Crystal; Space group; Theory; Remark; Result
orthorhombic Ba2MgHfS5; Cmc2_1, No. 36; r²SCAN+rVV10 shifted to the HSE06 gap; -; "computed absorption onset relative to the band gap 0.54 eV; direct absorption onset at α = 10 μm⁻¹ 3.69 eV; α at 589 nm (direct transitions only) 0.00 per μm; ideal solar cell efficiency for a 0.5 μm thick absorber with direct absorption only 8.9 %"
orthorhombic HgCd2Te3; Cmc2_1, No. 36; r²SCAN shifted to the HSE06 gap+SOC; -; "computed absorption onset relative to the band gap 0.00 eV; direct absorption onset at α = 10 μm⁻¹ 2.17 eV; α at 589 nm (direct transitions only) 7.2 per μm; ideal solar cell efficiency for a 0.5 μm thick absorber with direct absorption only 22.7 %"
monoclinic AgVAsO6; C2/c, No. 15; r²SCAN shifted to the HSE06 gap; -; "computed absorption onset relative to the band gap 0.07 eV; direct absorption onset at α = 10 μm⁻¹ 2.06 eV; ideal solar cell efficiency for a 0.5 μm thick absorber with direct absorption only 23.7 %"
monoclinic Sr2RhPuO6; P2_1/c, No. 14; r²SCAN shifted to the HSE06 gap; -; "computed absorption onset relative to the band gap 0.02 eV; direct absorption onset at α = 10 μm⁻¹ 2.01 eV; α at 589 nm (direct transitions only) 17 per μm; ideal solar cell efficiency for a 0.5 μm thick absorber with direct absorption only 24.5 %"
monoclinic Na3CeU2Se6; C2/m, No. 12; r²SCAN+rVV10 shifted to the HSE06 gap; -; "computed absorption onset relative to the band gap 0.05 eV; direct absorption onset at α = 10 μm⁻¹ 1.05 eV; α at 589 nm (direct transitions only) 11 per μm; ideal solar cell efficiency for a 0.5 μm thick absorber with direct absorption only 26.8 %"
rhombohedral Ra2NF; R-3m, No. 166; r²SCAN+rVV10 shifted to the HSE06 gap; -; "computed absorption onset relative to the band gap 0.33 eV; direct absorption onset at α = 10 μm⁻¹ 2.87 eV; α at 589 nm (direct transitions only) 1.7 per μm; ideal solar cell efficiency for a 0.5 μm thick absorber with direct absorption only 20.1 %"
monoclinic BaNb(PO4)2; C2/m, No. 12; r²SCAN shifted to the HSE06 gap; -; "computed absorption onset relative to the band gap 0.61 eV; direct absorption onset at α = 10 μm⁻¹ 3.50 eV; α at 589 nm (direct transitions only) 0.00 per μm; ideal solar cell efficiency for a 0.5 μm thick absorber with direct absorption only 3.8 %"
monoclinic K2PmSmTe4; P2/m, No. 10; r²SCAN+rVV10 shifted to the HSE06 gap; 4f levels left out; "computed absorption onset relative to the band gap 0.80 eV; direct absorption onset at α = 10 μm⁻¹ 2.78 eV; α at 589 nm (direct transitions only) 0.00 per μm; ideal solar cell efficiency for a 0.5 μm thick absorber with direct absorption only 6.4 %"
trigonal RbAgTiBr6; P312, No. 149; r²SCAN+rVV10 shifted to the HSE06 gap; -; "computed absorption onset relative to the band gap 0.04 eV; direct absorption onset at α = 10 μm⁻¹ 2.18 eV; α at 589 nm (direct transitions only) 3.5 per μm; ideal solar cell efficiency for a 0.5 μm thick absorber with direct absorption only 15.5 %"
monoclinic Tl2TbHoSe4; P2/m, No. 10; r²SCAN+rVV10 shifted to the HSE06 gap; 4f levels left out; "computed absorption onset relative to the band gap 1.18 eV; direct absorption onset at α = 10 μm⁻¹ 3.45 eV; α at 589 nm (direct transitions only) 0.00 per μm; ideal solar cell efficiency for a 0.5 μm thick absorber with direct absorption only 3.6 %"
Tl2ThSe3; C2/m; r²SCAN+rVV10 shifted to the HSE06 gap; -; "computed absorption onset relative to the band gap 0.27 eV; direct absorption onset at α = 10 μm⁻¹ 2.90 eV; α at 589 nm (direct transitions only) 0.00 per μm; ideal solar cell efficiency for a 0.5 μm thick absorber with direct absorption only 8.9 %"
tetragonal InS; I4/mmm, No. 139; r²SCAN shifted to the HSE06 gap; -; "computed absorption onset relative to the band gap 1.05 eV; direct absorption onset at α = 10 μm⁻¹ 2.39 eV; α at 589 nm (direct transitions only) 5.1 per μm; ideal solar cell efficiency for a 0.5 μm thick absorber with direct absorption only 6.8 %"
orthorhombic Sr2HgSbP; Cmc2_1, No. 36; r²SCAN shifted to the HSE06 gap+SOC; -; "computed absorption onset relative to the band gap 0.14 eV; direct absorption onset at α = 10 μm⁻¹ 1.85 eV; α at 589 nm (direct transitions only) 13 per μm; ideal solar cell efficiency for a 0.5 μm thick absorber with direct absorption only 13.3 %"
monoclinic CrPSe3S; C2/m, No. 12; r²SCAN+rVV10 shifted to the HSE06 gap; -; "computed absorption onset relative to the band gap 0.44 eV; direct absorption onset at α = 10 μm⁻¹ 2.30 eV; α at 589 nm (direct transitions only) 5.6 per μm; ideal solar cell efficiency for a 0.5 μm thick absorber with direct absorption only 20.4 %"
orthorhombic Sr2NiH4; Pmmn, No. 59; r²SCAN shifted to the HSE06 gap; -; "computed absorption onset relative to the band gap 0.10 eV; direct absorption onset at α = 10 μm⁻¹ 1.93 eV; α at 589 nm (direct transitions only) 13 per μm; ideal solar cell efficiency for a 0.5 μm thick absorber with direct absorption only 28.0 %"
triclinic C11H9Cl2NO6; P-1, No. 2; r²SCAN+rVV10 shifted to the HSE06 gap; -; "computed absorption onset relative to the band gap 0.02 eV; direct absorption onset at α = 10 μm⁻¹ 3.00 eV; α at 589 nm (direct transitions only) 0.00 per μm; ideal solar cell efficiency for a 0.5 μm thick absorber with direct absorption only 14.1 %"